First-principles data

## Mo2Ni [Fm-3m]
r²SCAN results
volume of the unit cell (12 atoms): 187.1 Å³

## Y4MnFe3O12 [P21/c]
r²SCAN results
volume of the unit cell: 448.0 Å³
number of atoms in the cell: 40

## In2TeSe2 [Cc]
r2SCAN+rVV10 results
cell volume V (Z = 4): 621.4 Å³

## Ru3TiO8 [Immm]
r²SCAN results
volume of the conventional unit cell (Z = 2): 253.4 Å³